Computed values

| crystal | space group | theory | remark | Frohlich binding (hole) [meV] | Frohlich binding (electron) [meV] |
|---|---|---|---|---|---|
| half-Heusler RhSbTi | - | DFT (r2SCAN) | - | 13 | 11 |
| InPSSe3 | P1, #1 | DFT (r2SCAN) | - | 27 | 30 |
| ordered Hf0.5Zr0.5O2 | P-4m2, #115 | DFT (r2SCAN) | - | 239 | 180 |
| ilmenite-type CuO3V | R-3, #148 | DFT (r2SCAN) | - | 46 | 34 |
| LiAlMo2O8 (lithium aluminum molybdate) | P-1, #2 | DFT (r2SCAN) | - | 611 | 521 |
| SnSe (tin selenide) | P21/m, #11 | DFT (r2SCAN) | The slope is steeper than 3 meV/K, far beyond any that we have tested, so it's doubtful; By 300 K the gap moves by over half of itself, which is too much for a theory of second order | 7 | 11 |
| Ag2O3 (silver(III) oxide) | Fdd2, #43 | DFT (r2SCAN) | - | 19 | 10 |
| ordered InAs0.25P0.75 | P-43m, #215 | DFT (r2SCAN) | - | 10 | 4 |